Within DFT-r2SCAN, a (001)-oriented Y<sub>2</sub>Cu(SO<sub>4</sub>)<sub>2</sub>(TeO<sub>3</sub>)<sub>2</sub> surface [P-1, no. 2] (Y-terminated, with O beneath) is found to have an outward shift δz of outer Y atoms with respect to mid-slab of -0.49 Å.
The (100) surface plane of PbGaO(BO<sub>3</sub>) [Pnma, no. 62] (terminated by O (out of 3 O), with B, 2 O (out of 3 O) and O beneath) was studied in DFT-r2SCAN, where its outward shift δz of outer O atoms with respect to mid-slab equals -0.79 Å.
Within DFT-r2SCAN, a (10-1)-oriented Ca<sub>2</sub>YIrO<sub>6</sub> surface [P2<sub>1</sub>/c, no. 14] (O-terminated, with O, O and Ca beneath) is found to have an outward shift δz of outer O atoms with respect to mid-slab of -0.28 Å.
a (110)-oriented CsCl-type IrGa surface [Pm-3m, no. 221] (IrGa-terminated, with IrGa beneath) was studied in DFT-r2SCAN, where its outward shift δz of outer Ir atoms with respect to mid-slab equals -0.13 Å and its outward shift δz of outer Ga atoms with respect to mid-slab equals 0.22 Å.
Within DFT-r2SCAN, a (100)-oriented Y<sub>12</sub>Ni<sub>6</sub>Sn surface [Im-3, no. 204] (terminated by 4 Y, with Ni beneath) is found to have an outward shift δz of outer Y atoms with respect to mid-slab of -0.17 Å.
Within DFT-r2SCAN, the (01-12) surface of LaGaN [R-3m] (ending in La over Ga) is found to have an outward shift δz of outer La atoms with respect to mid-slab of -0.14 Å.
The (10-1) surface of CaS3O10 [P21/c] (ending in half a plane of O over half a plane of O, O, S3O2, CaO4, 2 O, CaO4, S3O2, O and 2 O) was studied in DFT-r2SCAN, where its outward shift δz of outer O atoms with respect to mid-slab equals -0.02 Å.
Within DFT-r2SCAN, a (102)-oriented BaPr<sub>2</sub>ZnO<sub>5</sub> surface [I4/mcm, no. 140] (Pr-terminated, with O beneath) is found to have an outward shift δz of outer Pr atoms with respect to mid-slab of -0.16 Å.
Within DFT-r2SCAN, the (100) surface of PrAsSe [P4/nmm] (ending in half a plane of PrAsSe over PrAsSe) is found to have an outward shift δz of outer Pr atoms with respect to mid-slab of -0.18 Å, an outward shift δz of outer As atoms with respect to mid-slab of -0.31 Å and an outward shift δz of outer Se atoms with respect to mid-slab of 0.22 Å.
Within DFT-r2SCAN, a (10-10)-oriented TiCrAs surface [P-62m, no. 189] (Ti-terminated, with As beneath) is found to have an outward shift δz of outer Ti atoms with respect to mid-slab of -0.22 Å.
The (010) surface of Y3GaO6 [Cmc21] (ending in 2 O over O and 3 Y) was studied in DFT-r2SCAN, where its outward shift δz of outer O atoms with respect to mid-slab equals -0.13 Å.
a (111)-oriented A15 Nb<sub>3</sub>Pt surface [Pm-3n, no. 223] (terminated by half a plane of Pt, with 3 Nb beneath) was studied in DFT-r2SCAN, where its outward shift δz of outer Pt atoms with respect to mid-slab equals -0.39 Å.